Formula & Symmetry & Functional & Result \\
\hline
Ca2HgSe3 & Cc, monoclinic & r2SCAN+rVV10 & unit cell volume (24 atoms) 787.9 Å³; volume per atom 32.83 Å³ \\
Hg2Zn3Se4Te & Cm & Stillinger-Weber (force field) & unit cell volume 518.8 Å³; number of formula units Z 2 \\
ordered ZnS0.5Se0.5 & P3m1, trigonal & LDA & unit cell volume 82.14 Å³; number of atoms in the cell 4; volume per atom 20.53 Å³ \\
TaV3CN & Imm2, orthorhombic & r2SCAN & unit cell volume (Z = 2) 141.6 Å³ \\
PtCuAg2 & P4mm & r2SCAN & unit cell volume (Z = 1) 61.04 Å³ \\
LiCa2Ta3O10 & I-4m2, tetragonal & r2SCAN & unit cell volume 418.2 Å³; number of formula units Z 2 \\
KH3Cl4 & R3m, rhombohedral & r2SCAN+rVV10 & unit cell volume (hexagonal axes, 24 atoms) 575.3 Å³ \\
LiSnI3 & R-3, rhombohedral & optB86b-vdW & unit cell volume (hexagonal axes, 30 atoms) 1075 Å³ \\